compound	space group	system	method	remark	magnetic ions' share of the states at the poorer edge of the gap by DMFT, taken as 0 if there is no gap or a wide band sets it [%]	electronic heat capacity coefficient by DMFT [mJ/(mol K²)]
monoclinic Ti6C5	C2/m	-	PBEsol+DMFT at 600 K with a fixed double counting	-	0.00	7.93
cubic Ti4Mn	P2_13	double counting: fixed, bands: r2scan, kelvin: 600	r2SCAN+DMFT at 600 K with a fixed double counting	-	0.00	26.0
CoNi5Si3	Pnma	-	r2SCAN+DMFT at 600 K with a fixed double counting	-	0.00	7.2
trigonal Ti6Sn2N	P-3m1	-	PBEsol+DMFT at 600 K with a fixed double counting	-	0.00	26.64
orthorhombic Y12Fe5Pb	Immm	double counting: fixed, bands: r2scan, kelvin: 600	r2SCAN+DMFT at 600 K with a fixed double counting	-	0.00	67
tetragonal SmCoSi	P4/nmm	double counting: fixed, bands: r2scan, kelvin: 600	r2SCAN+DMFT at 600 K with a fixed double counting	4f levels left out	0.00	8.7
β-NiZn	Pm-3m	-	r2SCAN+DMFT at 600 K with a fixed double counting	-	0.00	3.08
tetragonal ThOs2Ge2	I4/mmm	-	r2SCAN+DMFT at 600 K with a fixed double counting	-	0.00	5.10
HfTiMn3SiH3	P63mc	double counting: fixed, bands: r2scan, kelvin: 600	r2SCAN+DMFT at 600 K with a fixed double counting	-	0.00	45.9
tetragonal WMn5Al6Si6	P4mm	double counting: fixed, bands: pbesol, kelvin: 600	PBEsol+DMFT at 600 K with a fixed double counting	-	0.00	5
MAX-phase V2GaC	-	-	PBEsol+DMFT at 600 K with a fixed double counting	-	0.00	6.72
orthorhombic Ti6Fe24AlSi17	Immm	-	PBEsol+DMFT at 600 K with a fixed double counting	-	0.00	10